formula, symmetry, method, result
ScHfTi, "P-6m2, hexagonal", r²SCAN, site-projected magnetic moment of Sc -0.05 μ_B; site-projected magnetic moment of Hf -0.08 μ_B; site-projected magnetic moment of Ti 0.59 μ_B
CrHI4, "C2/c, monoclinic", r2SCAN+U+rVV10, site-projected magnetic moment of Cr 3.17 μ_B